{"formula": "Al2S5SeZn3", "sg": "R3, #146", "xc": "DFT-r2SCAN", "ωLO,max [cm^-1]": 477}
{"formula": "TlMgPuCl6", "sg": "P-31c", "xc": "r2SCAN+U", "net magnetic moment μ [Bohr magnetons per atom]": 0.56}
{"formula": "InSe3YZn", "sg": "Cmcm, #63", "xc": "r2SCAN+rVV10", "nearest-neighbour Zn–Se distance [angstrom]": 2.43, "nearest-neighbour Y–Se distance [angstrom]": 2.86, "nearest-neighbour In–Se distance [angstrom]": 3.31}
{"formula": "Cs3WCl2F6", "sg": "C2/m", "xc": "r2SCAN+U", "Weiss temperature [K]": -0.14}